Computed values

| compound | symmetry | method | DOS at EF with SOC [per eV per atom] | cohesive energy with SOC [eV atom⁻¹] |
|---|---|---|---|---|
| NbPt7 | C2/m | r²SCAN | 0.73 | 5.69 |